Simulation summary

We ran r2SCAN on La2NiZn in Amm2 (at 3 GPa) and found that its lowest ω_opt(Γ) (< 0 if imaginary) is 56.04 cm^-1.

When AlSiS3 in P-31m (on the lattice of InSiS3) is calculated with r2SCAN+D4, the computed E_g is 2.05 eV.

When Sc4Os7Ge6 in Im-3m is calculated with r2SCAN, the net spin moment is 0.07 μ_B/atom.

We ran TASK on SnZnSSe in P3m1 (+2% biaxial strain in the (0001) plane) and found that its computed minimum direct band gap is 1.807 eV.

When S substituting for F in RbCl2F in Cm (1 in 9) is calculated with vdW-DF-C09, the M_tot per cell is 1 Bohr magnetons and the maximum site-projected spin moment is 0.547 Bohr magnetons.

When CuZnCr4S8 in F-43m is calculated with r2SCAN, the elastic tensor component C11 is 140 GPa, the elastic tensor component C12 is 73.2 GPa and the elastic tensor component C44 is 38.3 GPa.

When Ba4GeAs4 in P-43n is calculated with r2SCAN, the B_0 is 39 GPa.

We ran r2SCAN+U on U2(PO4)3 in Cc and found that its E_hull is 0.0 meV/atom and its theoretical density is 4.28 g/cm³.